DFT results

crystal & space group & method & m_e* [m_e] \\
\hline
Rb4CeDy3S8 & R-3m & r2SCAN+rVV10 & 0.64 \\